Computed values

With DFT-PBEsol, we obtain for Y2HgAl (P4/mmm) (on the lattice of Y2ZnAl) a bulk modulus of 91 GPa.